Calculated properties

r2SCAN and r2SCAN+rVV10 predicts that O6SSb2 (No. 18) has a low-frequency dielectric constant of 15.0.

r2SCAN+U+rVV10 predicts that Br6MgMnRb2 (No. 166) has a conduction-band effective mass of 0.52 m_e.

r2SCAN+rVV10 predicts that lead iodide (0001) [4H polytype]/gallium arsenide (111)B has an interfacial work of separation of 0.205 J m-2, a shortest nearest-neighbor distance across the interface of 2.94 Å and an interfacial dipole of -0.810 eV.

r²SCAN gives O6Se2Sn (No. 205) a magnitude of e²qQ/h at the O site of 8.94 MHz and a frequency of the uppermost O NQR line of 2.61 MHz.